## Cd1 Cl6 Na2 Ni1 (R3, rhombohedral)
r²SCAN+U results
ab-plane hole mass: 20 m0
mh* along c: 24 m0